Computed values

crystal & symmetry & theory & calculated onset energy in excess of the band gap E$_g$ [eV] & direct optical absorption onset E$_{onset}$ at 10 μm⁻¹ [eV] & direct absorption coefficient at 589 nm [per μm] & ideal PCE at 0.5 μm absorber thickness (direct transitions only) [%] \\
\hline
KLuPo$_2$ & R-3m & r2SCAN shifted to the HSE06 gap with spin–orbit coupling & 0.59 & 1.95 & 23 & 17.1 \\
Li$_2$BiSbTe$_4$ & P2/m & r2SCAN+rVV10 shifted to the HSE06 gap & 0.32 & 1.79 & 27 & 25.8 \\
Ag2CuTaS4 & Pmn21 & r2SCAN shifted to the HSE06 gap & 0.37 & 2.64 & 0.00 & 10.0 \\
RbCrSe2 & R-3m & r2SCAN+rVV10 shifted to the HSE06 gap & 0.48 & 2.36 & 0.00 & 14.5 \\
C$_{11}$H$_9$AuCl$_3$N & P-1 & r2SCAN+rVV10 shifted to the HSE06 gap & 0.00 & 4.13 & 0.00 & 8.6 \\
C$_{24}$H$_{20}$CdN$_{10}$O$_6$ & P-1 & r2SCAN+rVV10 shifted to the HSE06 gap & 0.29 & 3.19 & 0.00 & 3.4 \\
HgFeCl14 & C2 & r2SCAN+rVV10 shifted to the HSE06 gap & 0.15 & 2.67 & 2.4 & 26.7 \\
Cs$_2$Gd$_2$SeS$_3$ & P3m1 & r2SCAN+rVV10 shifted to the HSE06 gap & 0.56 & 3.55 & 0.00 & 2.8 \\
CuAl$_5$Se$_8$ & C2 & r2SCAN shifted to the HSE06 gap & 0.39 & 3.74 & 0.00 & 9.2 \\
NaCrSnS$_4$ & Pm & r2SCAN shifted to the HSE06 gap & 0.81 & 3.04 & 0.00 & 6.8 \\
Cs$_4$NaCuO$_2$Se & P4/mmm & r2SCAN+rVV10 shifted to the HSE06 gap & 0.92 & 3.82 & 0.00 & 2.6 \\
RbAgMnSe$_2$ & Cmme & r2SCAN+rVV10 shifted to the HSE06 gap & 0.06 & 3.03 & 0.00 & 7.8 \\